BaSeO4 (I41/a)
functional: r²SCAN
energy above hull: 23 meV/atom
cohesive energy: 4.51 eV/atom
density: 4.88 g/cm³

CaAgSb (F-43m)
functional: r2SCAN+rVV10
energy above hull: 69 meV/atom
cohesive energy: 3.46 eV/atom
density: 5.81 g/cm³
formation energy with spin-orbit coupling: -0.736 eV/atom